Calculated properties

r2SCAN meta-GGA gives CuMgF5 in C2/c an average partial charge on copper by Bader partitioning of 1.81 e, an average partial charge on magnesium by Bader partitioning of 1.81 e and an average partial charge on fluorine by Bader partitioning of -0.72 e.

r2SCAN meta-GGA predicts that YPdPt2Ga2 in P-3m1 has an average partial charge on yttrium by Bader partitioning of 1.87 e, an average partial charge on palladium by Bader partitioning of -0.29 e, an average partial charge on platinum by Bader partitioning of -1.35 e and an average partial charge on gallium by Bader partitioning of 0.56 e.

r2SCAN+U predicts that Mn3O5B in Pbam, No. 55 has an average partial charge on manganese by Bader partitioning of 1.64 e, an average partial charge on boron by Bader partitioning of 2.41 e and an average partial charge on oxygen by Bader partitioning of -1.46 e.

r2SCAN+U gives vistepite (SnMn4H2Si4B2O18) an average partial charge on manganese by Bader partitioning of 1.59 e, an average partial charge on tin by Bader partitioning of 2.63 e, an average partial charge on hydrogen by Bader partitioning of 0.64 e, an average partial charge on silicon by Bader partitioning of 3.33 e, an average partial charge on boron by Bader partitioning of 2.44 e and an average partial charge on oxygen by Bader partitioning of -1.58 e.

r2SCAN meta-GGA predicts that Ga2SeS2 in Cc, No. 9 has an average partial charge on gallium by Bader partitioning of 1.24 e, an average partial charge on selenium by Bader partitioning of -0.69 e and an average partial charge on sulfur by Bader partitioning of -0.90 e.

r2SCAN meta-GGA predicts that Zn2Au8Sc in C2/m, No. 12 has an average partial charge on scandium by Bader partitioning of 1.72 e, an average partial charge on gold by Bader partitioning of -0.38 e and an average partial charge on zinc by Bader partitioning of 0.66 e.

r2SCAN meta-GGA predicts that InZnYS3 in Cmcm, No. 63 has an average partial charge on yttrium by Bader partitioning of 2.02 e, an average partial charge on zinc by Bader partitioning of 0.84 e, an average partial charge on indium by Bader partitioning of 0.74 e and an average partial charge on sulfur by Bader partitioning of -1.20 e.

r2SCAN+U gives CrIn2SbO8 in Cmmm, No. 65 an average partial charge on indium by Bader partitioning of 2.04 e, an average partial charge on chromium by Bader partitioning of 2.23 e, an average partial charge on antimony by Bader partitioning of 3.07 e and an average partial charge on oxygen by Bader partitioning of -1.17 e.

r2SCAN meta-GGA predicts that PtNiSrGe2 in I-4m2, No. 119 has an average partial charge on strontium by Bader partitioning of 1.41 e, an average partial charge on nickel by Bader partitioning of -0.14 e, an average partial charge on platinum by Bader partitioning of -1.05 e and an average partial charge on germanium by Bader partitioning of -0.11 e.

r2SCAN+rVV10 predicts that BeLuKTe3 in Cmcm, No. 63 has an average partial charge on potassium by Bader partitioning of 0.81 e, an average partial charge on lutetium by Bader partitioning of 1.81 e, an average partial charge on beryllium by Bader partitioning of 1.53 e and an average partial charge on tellurium by Bader partitioning of -1.38 e.

r2SCAN meta-GGA gives CdCsP3O9 in Pnma, No. 62 an average partial charge on cesium by Bader partitioning of 0.92 e, an average partial charge on cadmium by Bader partitioning of 1.52 e, an average partial charge on phosphorus by Bader partitioning of 3.86 e and an average partial charge on oxygen by Bader partitioning of -1.56 e.

r2SCAN meta-GGA gives Pt3RhNb in Cmcm, No. 63 an average partial charge on niobium by Bader partitioning of 1.68 e, an average partial charge on rhodium by Bader partitioning of -0.23 e and an average partial charge on platinum by Bader partitioning of -0.48 e.

r2SCAN+rVV10 predicts that CuTeBr in P2_1/c, No. 14 has an average partial charge on copper by Bader partitioning of 0.43 e, an average partial charge on tellurium by Bader partitioning of 0.10 e and an average partial charge on bromine by Bader partitioning of -0.52 e.

r2SCAN+rVV10 gives CsLuCdTe3 in Cmcm an average partial charge on cesium by Bader partitioning of 0.78 e, an average partial charge on lutetium by Bader partitioning of 1.83 e, an average partial charge on cadmium by Bader partitioning of 0.48 e and an average partial charge on tellurium by Bader partitioning of -1.03 e.

r2SCAN meta-GGA gives Pt2Pd6Sb in Immm, No. 71 an average partial charge on palladium by Bader partitioning of -0.04 e, an average partial charge on platinum by Bader partitioning of -0.30 e and an average partial charge on antimony by Bader partitioning of 0.83 e.

r2SCAN+rVV10 predicts that C4H6O3S2 in P2_1/c, No. 14 has an average partial charge on carbon by Bader partitioning of 0.52 e, an average partial charge on hydrogen by Bader partitioning of 0.19 e, an average partial charge on oxygen by Bader partitioning of -1.21 e and an average partial charge on sulfur by Bader partitioning of 0.22 e.